DFT results

At the r2SCAN+rVV10 with HSE06 band edges level, tetragonal ThOTe(001) on a rock-salt LiF(100) substrate shows a valence offset (film less substrate) of 4.12 eV and a conduction offset (film less substrate) of -7.19 eV.

According to r2SCAN+D3(BJ)-ATM, ZnMgO2 (Pmmn, no. 59) has a calculated band gap of 3.2 eV. Experiment gives Mg0.5Zn0.5O (alloy) a band gap of 4.5 eV (film, metastable solid solution).